{"compound": "Br₃Yb", "space_group": "C2/m", "method": "HSE06", "largest absolute integrated magnetization in any Yb atomic sphere [Bohr magnetons]": 0.97}